Compound, Symmetry, Theory, Result
ScFe2B6, Immm, DFT-r2SCAN, average Sc Bader charge 1.68 e; average Fe Bader charge 0.49 e; average B Bader charge -0.44 e
C10H8N4S, P3221, r2SCAN+rVV10, average C Bader charge 0.39 e; average H Bader charge 0.13 e; average N Bader charge -1.33 e; average S Bader charge 0.36 e
Ni4Ga3, R-3, DFT-r2SCAN, average Ni Bader charge -0.27 e; average Ga Bader charge 0.36 e
BaPt4B, Pnma, DFT-r2SCAN, average Ba Bader charge 1.32 e; average Pt Bader charge -0.44 e; average B Bader charge 0.43 e
CaLaAgGa, F-43m, DFT-r2SCAN, average Ca Bader charge 1.34 e; average La Bader charge 1.30 e; average Ag Bader charge -1.18 e; average Ga Bader charge -1.46 e
CH6Br3MnP, P1, r2SCAN+rVV10, average Mn Bader charge 1.31 e; average C Bader charge -0.79 e; average P Bader charge 2.69 e; average H Bader charge -0.19 e; average Br Bader charge -0.70 e
Tl2CrO4, C2/m, DFT-r2SCAN, average Tl Bader charge 0.84 e; average Cr Bader charge 2.15 e; average O Bader charge -0.96 e
MoMnB3, Cmcm, DFT-r2SCAN, average Mo Bader charge 1.05 e; average Mn Bader charge 0.72 e; average B Bader charge -0.59 e
AlSnO(BO3), Pnma, DFT-r2SCAN, average Al Bader charge 2.60 e; average Sn Bader charge 1.43 e; average B Bader charge 2.42 e; average O Bader charge -1.61 e
K2PuBr2Cl4, C2/m, r2SCAN+U, average K Bader charge 0.89 e; average Pu Bader charge 2.22 e; average Br Bader charge -0.64 e; average Cl Bader charge -0.68 e
Co2TiGe, Fm-3m, DFT-r2SCAN, average Co Bader charge -0.48 e; average Ti Bader charge 1.36 e; average Ge Bader charge -0.40 e
Ta5W4Au, P4/mmm, DFT-r2SCAN, average Ta Bader charge 0.82 e; average W Bader charge -0.70 e; average Au Bader charge -1.32 e
CaY4Ag5, P4/mmm, DFT-r2SCAN, average Ca Bader charge 1.33 e; average Y Bader charge 1.60 e; average Ag Bader charge -1.54 e
Ba8Bi3AsBr4, R-3m, r2SCAN+rVV10, average Ba Bader charge 1.35 e; average Bi Bader charge -1.79 e; average As Bader charge -1.90 e; average Br Bader charge -0.88 e
SrIrPdIn2, P4/nmm, DFT-r2SCAN, average Sr Bader charge 1.44 e; average Ir Bader charge -1.47 e; average Pd Bader charge -0.75 e; average In Bader charge 0.39 e
Ca2PdSn3, Cm, DFT-r2SCAN, average Ca Bader charge 1.37 e; average Pd Bader charge -1.09 e; average Sn Bader charge -0.55 e
Ba2Cm(BO3)2Cl, P21/m, DFT-r2SCAN, average Ba Bader charge 1.63 e; average Bader charge of Cm 2.20 e; average B Bader charge 2.40 e; average O Bader charge -1.57 e; average Cl Bader charge -0.83 e
AuCrTe2, R-3m, r2SCAN+rVV10, average Au Bader charge -0.14 e; average Cr Bader charge 1.02 e; average Te Bader charge -0.44 e
Mg2SeS, I-42d, DFT-r2SCAN, average Mg Bader charge 1.66 e; average Se Bader charge -1.64 e; average S Bader charge -1.69 e
TlSr2AtO6, R3, DFT-r2SCAN, average Tl Bader charge 1.60 e; average Sr Bader charge 1.64 e; average At Bader charge 2.73 e; average O Bader charge -1.27 e
Ga4Bi3As, R3m, r2SCAN+rVV10, average Ga Bader charge 0.38 e; average Bi Bader charge -0.28 e; average As Bader charge -0.69 e
NaYCu2P2, P-3m1, DFT-r2SCAN, average Na Bader charge 0.84 e; average Y Bader charge 1.82 e; average Cu Bader charge -0.04 e; average P Bader charge -1.29 e
Ba2Zn3Bi4, Cmce, r2SCAN+rVV10, average Ba Bader charge 1.22 e; average Zn Bader charge 0.13 e; average Bi Bader charge -0.71 e
Cr2C, P-31m, DFT-r2SCAN, average Cr Bader charge 0.85 e; average C Bader charge -1.70 e
Sr2NiMoO6, Fm-3m, r2SCAN+U, average Sr Bader charge 1.65 e; average Ni Bader charge 1.38 e; average Mo Bader charge 2.89 e; average O Bader charge -1.26 e
CaNi, R-3m, r2SCAN+rVV10, average Ca Bader charge 0.99 e; average Ni Bader charge -0.99 e
Zr4Fe7Ge6, Im-3m, DFT-r2SCAN, average Zr Bader charge 1.53 e; average Fe Bader charge -0.14 e; average Ge Bader charge -0.85 e
Ca2InGa2, Cmmm, DFT-r2SCAN, average Ca Bader charge 1.33 e; average In Bader charge -1.02 e; average Ga Bader charge -0.82 e
La2Sn2O7, Fd-3m, DFT-r2SCAN, average La Bader charge 2.17 e; average Sn Bader charge 2.57 e; average O Bader charge -1.35 e
Sc4RuCu2In, R-3m, DFT-r2SCAN, average Sc Bader charge 1.47 e; average Ru Bader charge -2.23 e; average Cu Bader charge -1.14 e; average In Bader charge -1.35 e
La2YAg2, P4/mbm, DFT-r2SCAN, average La Bader charge 1.14 e; average Y Bader charge 0.78 e; average Ag Bader charge -1.53 e
Pd4Au, Immm, DFT-r2SCAN, average Pd Bader charge 0.03 e; average Au Bader charge -0.12 e